{"compound": "LiSr3TcO6", "space_group": "R-3c", "method": "r2SCAN", "mean Li Bader volume [Å³]": 3.5, "mean Sr Bader volume [Å³]": 16.3, "mean Tc Bader volume [Å³]": 9.4, "mean O Bader volume [Å³]": 14.7}
{"compound": "Cu2VTe2", "space_group": "P-3m1", "method": "HSE06+D3", "ΔH_f [eV/atom]": -0.38}
{"compound": "AgAl3As2Te2", "space_group": "P-4m2", "method": "r2SCAN", "remark": "without LO-TO splitting", "highest Γ-point phonon frequency [cm^-1]": 378}
{"compound": "EuNiIn2", "space_group": "Cmcm", "method": "r2SCAN", "ΔH_f [eV/atom]": -0.46}
{"compound": "C3H7CdCl2NO2", "space_group": "Pna2_1", "method": "r²SCAN+rVV10", "effective mass of electrons along the crystallographic c axis [m₀]": 0.72, "m_e*[100] [m₀]": 0.96, "conduction-band effective mass along b [m₀]": 0.99}
{"compound": "cubic perovskite strontium metasilicate", "system": "V_O defect", "method": "r²SCAN with HSE06 band edges", "remark": "further charges may be stable", "E_ZPL (hole capture, initial charge +1) [eV]": 3.33, "structural relaxation energy after a defect of charge +1 captures a hole [eV]": 1.45, "mean energy of the phonons coupled to hole capture by a centre of charge +1 [meV]": 75, "S (Huang–Rhys, lower bound) for h⁺ capture at q = +1": 19.3, "classical energy barrier for hole capture by multiphonon emission at charge +1 [eV]": 0.61, "E_em (radiative h⁺ capture, initial charge +1) [eV]": 1.88}
{"compound": "Sc6GeSe3S2", "space_group": "C2/m", "method": "r2SCAN", "unscreened Drude plasma frequency ħω_p [eV]": 3.95, "lowest principal unscreened plasma frequency [eV]": 3.32, "energy of the lowest-lying plasmon [eV]": 18.40, "solar absorptance at zero transmittance [%]": 53, "T_vis of a 10 nm film [%]": 52, "hyperbolic spectral bandwidth Δ(ħω) [eV]": 0.00}
{"compound": "Cu9O2", "space_group": "C2/m", "method": "SCAN", "theoretical density [g/cm^3]": 7.90, "DOS(E_F) [per eV per atom]": 0.25}
{"compound": "C4H10Cl2N10Zn", "space_group": "C2/c", "method": "r²SCAN+rVV10", "average electron effective mass [m₀]": 19.00}
{"compound": "KNaSO4", "space_group": "P3m1", "method": "r2SCAN", "∂E_g/∂p [meV/GPa]": 138, "calculated band-gap deformation potential dE_g/d ln V [eV]": -5.58, "calculated dE_g^dir/d ln V [eV]": -5.09, "bulk modulus B [GPa]": 40.3}
{"compound": "chalcopyrite copper aluminum disulfide", "system": "S_i defect", "method": "DD-RSH-CAM", "remark": "further charges may be stable", "trap level E_t − E_v (+1/0) [eV]": 0.95, "trap depth E_c − E_t (+1/0) [eV]": 2.99, "trap level E_t − E_v (0/−2) [eV]": 2.90, "trap depth E_c − E_t (0/−2) [eV]": 1.04}
{"compound": "Sc5Ni2Ru", "space_group": "I4/mcm", "method": "r2SCAN", "closest Ni–Ni contact distance [Å]": 2.25, "shortest Sc–Ni bond length [Å]": 2.59, "shortest Sc–Ru bond length [Å]": 2.79}
{"compound": "LiSc5Cd6", "space_group": "Immm", "method": "r²SCAN with the coupling to phonons", "Sommerfeld constant from r2SCAN with any spin-orbit coupling correction included [mJ/(mol K²)]": 28.19}
{"compound": "Y2Cu7Al", "space_group": "P-4m2", "system": "Ag_Cu defect (site 2 of 5), 1 in 28", "method": "r²SCAN+rVV10", "substitution energy E_sub [eV]": 0.14}
{"compound": "NaNiH3", "space_group": "Pm-3m", "system": "at 300 K", "method": "r2SCAN", "median free path ℓ of the phonons that carry heat [nm]": 49, "median velocity of the phonons responsible for heat conduction [km/s]": 3.2, "τ_median of heat-conducting phonons [ps]": 14}
{"compound": "Na3VSe4", "space_group": "P-43m", "method": "r²SCAN+rVV10", "shortest V–Se bond length [Å]": 2.29, "shortest Na–Se bond length [Å]": 2.87}
{"compound": "interface between TiGe2 and SiGe(001)", "method": "r2SCAN", "energy per unit interface area [J/m2]": 1.26}
{"compound": "SnNbS2", "space_group": "P-6m2", "method": "r2SCAN", "shortest Nb–S bond length [Å]": 2.48, "shortest Sn–S bond length [Å]": 3.25}
{"compound": "FePS", "space_group": "Pmn2_1", "method": "r2SCAN", "ħω_p [eV]": 1.47, "root-mean-square Fermi velocity [×10⁵ m/s]": 3.04, "bulk resistivity × electron mean free path [×10⁻¹⁶ Ω m²]": 72.9, "minimum plasma frequency [eV]": 0.71, "Drude plasma energy (maximum over directions) [eV]": 1.77, "ρλ product along the best axis [×10⁻¹⁶ Ω m²]": 50.9}
{"compound": "zinc blende ZnO", "system": "+4.5% uniaxial strain along [001], other dimensions held", "method": "PET-OMat-S (machine-learned potential)", "strain energy E_s [meV per atom]": 12.18, "uniaxial stress (tension positive) [GPa]": 6.864}
{"compound": "double perovskite LiPr2IrO6", "method": "r2SCAN", "C46 [GPa]": 4.3}
{"compound": "NiPt9Zn2", "space_group": "P4/mmm", "method": "r2SCAN", "V/N [Å³/atom]": 14.6}
{"compound": "columbite-type magnesium metavanadate", "system": "Li_Mg defect, in the growth that favours it most", "method": "r²SCAN with HSE06 band edges", "defect formation energy at mid-gap [eV]": 0.76}
{"compound": "Ba6Zn6ZrS14", "space_group": "I4/mcm", "method": "HSEsol", "ΔH_f [eV/atom]": -1.69}